First-principles data

RhPt4Cu7 in P-3m1 by r2SCAN -> magnon bandwidth W 260 meV
Ca3Mg2Ni2As4 in P-3m1 by r2SCAN -> magnon bandwidth W 210 meV